Calculated properties

- hcp Pt (P63/mmc): r²SCAN unit-cell volume 30.82 Å³, number of atoms in the cell 2
- SrTl (Pm-3m): r²SCAN unit-cell volume 67.28 Å³, number of formula units Z 1